First-principles data

r2SCAN+U predicts that Mg3MnO4 [Cmmm] has a calculated bandgap energy of 3.06 eV.

r2SCAN+rVV10 gives Na3Sc3CrTe8 [R-3m, rhombohedral] a D(EF) of 0.16 per eV per atom.